First-principles data

- Pb₂PoTe (R3̄m, No. 166): r2SCAN+rVV10 unit cell volume (hexagonal axes) 422.3 Å³, number of formula units Z 3, volume per atom 35.19 Å³
- β-MoGe2 (I4/mmm): PET-OMAD-S (machine-learned potential) conventional cell volume 88.81 Å³, number of formula units Z 2, volume per atom 14.80 Å³